First-principles data

Formula; Space group; Theory; C_abs/V of a small sphere in water (400–700 nm) [μm²/μm³]; C_abs/V of a small sphere in water (700–1350 nm) [μm²/μm³]
orthorhombic RuZrSc2; #71; DFT-r2SCAN; 14; 5.1
orthorhombic SnNi2Hf2; #65; DFT-r2SCAN; 13; 5.9